First-principles data

We ran r²SCAN on Sr2Pd2Ge in C2/c and found that its cell volume (Z = 4) is 475.8 Å³.
When NbNi3 in Pm-3n is calculated with HISS, the cell volume is 96.26 Å³ and the number of atoms in the cell is 8.
When sodium molybdate (Na2MoO4) in Fd-3m is calculated with r2SCAN+D3, the unit cell volume (Z = 8) is 731.9 Å³ and the volume per atom is 13.07 Å³.
We ran PET-OMAD-S (machine-learned potential) on InGaAl2Sb4 in Cm and found that its unit cell volume is 483.4 Å³ and its number of formula units Z is 2.
When Hf3RuIn2 in P4/mmm is calculated with PET-OMAD-S (machine-learned potential), the conventional cell volume (6 atoms) is 118.2 Å³.
We ran r²SCAN on LiV3B8 in P6/mmm and found that its cell volume V (Z = 1) is 97.32 Å³ and its volume per atom is 8.110 Å³.
We ran r2SCAN+U on Nd3FeO6 in Cmc21 and found that its cell volume (Z = 4) is 600.8 Å³.
When TiVB2C in R-3m is calculated with LDA, the volume of the unit cell (hexagonal axes) is 249.6 Å³ and the number of atoms in the cell is 30.
When Na4PtIn in P63/mmc is calculated with r²SCAN, the unit cell volume (12 atoms) is 344.5 Å³.
When vanadium(II) fluoride (VF2) in I41/amd is calculated with r2SCAN+U, the unit-cell volume (Z = 4) is 160.9 Å³.
We ran r2SCAN+rVV10 on TeSe2 in Pbca and found that its cell volume is 373.3 Å³ and its number of atoms in the cell is 12.
When Mo10Fe4Al in Amm2 is calculated with PBE, the unit cell volume (Z = 4) is 859.2 Å³.
We ran MACE-MPA-0 (machine-learned potential) on KLiAuAs in R3m and found that its conventional cell volume (hexagonal axes, Z = 3) is 314.6 Å³ and its volume per atom is 26.21 Å³.
We ran r²SCAN on Eu2SeF2 in I4/mmm and found that its cell volume V is 199.7 Å³ and its number of atoms in the cell is 10.
We ran PBEsol on Ba3HfZr2O9 in Cmmm and found that its volume of the conventional unit cell (Z = 2) is 437.3 Å³.
We ran LDA on YGe2NbO8 in I-4 and found that its volume of the conventional unit cell (Z = 2) is 246.8 Å³.
We ran r2SCAN+rVV10 on V3Te2Se4 in P3m1 and found that its unit cell volume (Z = 1) is 206.4 Å³.
When WMo3C4 in Pmm2 is calculated with AM05, the unit cell volume (8 atoms) is 81.46 Å³ and the volume per atom is 10.18 Å³.
When Ce15B8N25 in R-3c is calculated with revPBE, the conventional cell volume (hexagonal axes) is 3684 Å³ and the number of formula units Z is 6.
When C12H18Cl4N2OZn in P-1 is calculated with r2SCAN+rVV10, the volume of the conventional unit cell (Z = 2) is 818.5 Å³ and the volume per atom is 10.77 Å³.
When SrPdZn3 in I4mm is calculated with PET-OMat-S (machine-learned potential), the conventional cell volume (10 atoms) is 207.6 Å³.
We ran r2SCAN+rVV10 on D022 VAl3 in I4/mmm and found that its volume of the conventional unit cell is 115.0 Å³ and its number of atoms in the cell is 8.
We ran r²SCAN on LaY2Ni9 in R-3m and found that its unit cell volume (hexagonal axes) is 520.2 Å³ and its number of formula units Z is 3.
We ran r²SCAN on CaV4CoInSi in Cmcm and found that its unit cell volume (128 atoms) is 2163 Å³ and its volume per atom is 16.90 Å³.